First-principles data

DFT-PBEsol predicts that Sc₂BiO (P4/nmm) has a density of states within about 0.4 eV of the Fermi energy of 0.445 states/eV per atom.
optB88-vdW gives oP10-iron tetraboride a density of states within about 0.4 eV of the Fermi energy of 0.346 states/eV per atom.
HSE06+D3(BJ) gives Pt3ZrTeSe7 (P3m1) (-1.5% uniaxial strain along [11-20]) a density of states within about 0.4 eV of the Fermi energy of 0.101 states/eV per atom.
HSEsol predicts that HfZr₂Pt₄Ge₂Si₂ (Immm) has a density of states within about 0.4 eV of the Fermi energy of 0.185 states/eV per atom.
DFT-r2SCAN predicts that Ba₆SnPb₂Ge₃ (C2) has a density of states within about 0.4 eV of the Fermi energy of 0.397 states/eV per atom, a Γ-point frequency of the computational cell's topmost phonon branch of 154.5 1/cm and a formation energy referenced to the Amm2 phases of Ba₂SnGe and Ba₂PbGe of -0.034 meV atom⁻¹.
SCAN predicts that PtSSe (P3m1) (pressurized to 6 GPa) has a density of states within about 0.4 eV of the Fermi energy of 0.223 states/eV per atom.
vdW-DF2 gives Fe at the Cu position in ScCoCuSn (F4̄3m) (sublattice concentration 1/8) a density of states within about 0.4 eV of the Fermi energy of 0.807 states/eV per atom.
DFT-HSE06 gives Ba₈Sr₆Ir (R3̄) a density of states within about 0.4 eV of the Fermi energy of 1.013 states/eV per atom.